Compound & Symmetry & Method & Wavenumber of the lowest-lying optical phonon at the Brillouin zone centre (negative if imaginary) [cm^-1] \\
\hline
TaZr$_{2}$C$_{2}$N & P3m1 & r2SCAN & 97.41 \\
Pd$_{2}$AgAu & Fm-3m & PBE & 115.2 \\
ZrNbC$_{2}$ & P-3m1 & PBEsol & -26.01 \\
ordered RuNiSi$_{0.5}$Ge$_{1.5}$ & Pm & PET-OMat-S (machine-learned potential) & 103.8 \\